Computed values

| Crystal | Space group | Method | R(450 nm) [%] | R(550 nm) [%] | R(633 nm) [%] | R(650 nm) [%] |
|---|---|---|---|---|---|---|
| PtAg6Au8 | No. 148 | r²SCAN | 49 | 62 | 69 | 70 |
| CoRhPt6 | No. 123 | r²SCAN | 70 | 71 | 73 | 73 |